compound; space group; method; unit cell volume (Z = 2) [Å³]; volume per atom [Å³]
beryllium cadmium selenide BeCd3Se4; I-42m; N12; 397.5; 24.84